Computed values

[r2SCAN+U] TiBO3 (C2/c): isochoric heat capacity (50 K) = 4.5 J/(mol K), isochoric heat capacity (100 K) = 23.0 J/(mol K), isochoric heat capacity (200 K) = 57.0 J/(mol K), isochoric heat capacity (298 K) = 77.0 J/(mol K), isochoric heat capacity (600 K) = 105.5 J/(mol K), isochoric heat capacity (1000 K) = 116.5 J/(mol K)
[r2SCAN+rVV10] CsGdMnSe3 (Cmcm): isochoric heat capacity (50 K) = 68.4 J/(mol K), isochoric heat capacity (100 K) = 114.0 J/(mol K), isochoric heat capacity (200 K) = 138.6 J/(mol K), isochoric heat capacity (298 K) = 144.6 J/(mol K), isochoric heat capacity (600 K) = 148.2 J/(mol K), isochoric heat capacity (1000 K) = 149.4 J/(mol K)
[DFT (r2SCAN)] ZnInAlS4 (I-4): isochoric heat capacity (50 K) = 40.6 J/(mol K), isochoric heat capacity (100 K) = 84.0 J/(mol K), isochoric heat capacity (200 K) = 134.4 J/(mol K), isochoric heat capacity (298 K) = 153.3 J/(mol K), isochoric heat capacity (600 K) = 168.7 J/(mol K), isochoric heat capacity (1000 K) = 172.2 J/(mol K)
[DFT (r2SCAN)] Sr₂ZrO₄ (Pbam): isochoric heat capacity (50 K) = 23.8 J/(mol K), isochoric heat capacity (100 K) = 65.1 J/(mol K), isochoric heat capacity (200 K) = 120.4 J/(mol K), isochoric heat capacity (298 K) = 144.9 J/(mol K), isochoric heat capacity (600 K) = 165.9 J/(mol K), isochoric heat capacity (1000 K) = 171.5 J/(mol K)